Formula  Space group  Method  Remark  Energy difference ΔE with respect to the R3m phase [meV per atom]
YPdAu₄  F4̄3m  SCAN  doubtful: it includes the strain energy of another functional's geometry  62.50